Calculations on Nd2Pt2O7 [Fd-3m] with r2SCAN+SOC (remark: The undoped crystal's own electrons and holes change the coefficient by 10 μV/K or more up to 10¹⁸ per cm³ at 900 K, and the second set's often at heavier doping and lower temperature too. Those values hang on the gap, and on giving electrons and holes the same relaxation time. r2SCAN usually makes a gap too narrow. In the DFT code and without spin-orbit coupling, HSE06 gives these bands a gap of 2.67 eV; The holes are so heavy that they may hop rather than move in bands, which the calculation assumes) yield an intrinsic carrier concentration at 900 K of 2.4e+17 cm^-3.
Calculations on ditantalum pentoxide [C2/m] with r2SCAN yield a first-neighbor distance r(Ta–O) of 1.84 Å.
Calculations on KNaCu2Se2 [P-3m1] with r2SCAN yield an EFG V_zz (K) of -1.62 ×10²¹ V/m², an asymmetry parameter η of the K EFG tensor of 0.00, a K quadrupolar coupling magnitude of 2.36 MHz, a frequency of the uppermost K NQR line of 1.18 MHz, an EFG V_zz (Na) of -0.147 ×10²¹ V/m² and an asymmetry parameter η of the Na EFG tensor of 0.00.
Calculations on Hf2NiPdCu2Al2 [P-4m2] with r2SCAN yield a ⟨q_Bader⟩(Hf) of 1.56 e, a ⟨q_Bader⟩(Ni) of -1.50 e, a ⟨q_Bader⟩(Pd) of -1.88 e, a ⟨q_Bader⟩(Cu) of -0.97 e and a ⟨q_Bader⟩(Al) of 1.09 e.
With r2SCAN+rVV10, we obtain for Zn9Se8Cl2 [P42/nmc] a net magnetization of 0.0 μB/atom.
Calculations on CaCrP2O7 [P-1] with r2SCAN+U yield a gravimetric heat capacity (T = 300 K) of 0.688 kJ/(kg K).
With HSE06, we obtain for Ra2MnZrO6 [Fm-3m] a magnitude of the largest Mn magnetic moment within atomic spheres of 2.72 μB.
Calculations on Sc4Mg2Zr [Cmmm] with r2SCAN yield a ρλ figure of merit along the worst transport axis of 58.7 ×10⁻¹⁶ Ω m².